Computed values

Formula & Symmetry & Functional & Result \\
\hline
rhombohedral sodium yttrium sulfide NaYS2 & R-3m & r²SCANh & volume of the unit cell (hexagonal axes) 271.3 Å³; number of atoms in the cell 12 \\
tetragonal PtHg2 intermetallic & P4/mmm & r²SCAN+D3 & volume of the unit cell 65.88 Å³; number of atoms in the cell 3 \\
tetragonal AgAsS4Zn & I-4 & MACE-MPA-0 (machine-learned potential) & conventional cell volume 314.8 Å³; number of formula units Z 2 \\
keatite (O2Si) & P43212 & Vashishta (force field) & unit cell volume (Z = 12) 490.9 Å³; volume per atom 13.64 Å³ \\
triclinic C12H10Cl2ZnN2O4 & P-1 & rVV10 & unit cell volume 322.6 Å³; number of formula units Z 1 \\
Sr2AgSn & P4/mmm & r2SCAN meta-GGA & unit-cell volume 125.6 Å³; number of formula units Z 1 \\
tetragonal MgIrZn intermetallic & I4mm & DFT (PBEsol) & unit-cell volume (Z = 2) 88.18 Å³ \\
cubic Rh4Zn3Sn intermetallic & Im-3m & r2SCAN meta-GGA & volume of the unit cell 225.9 Å³; number of atoms in the cell 16 \\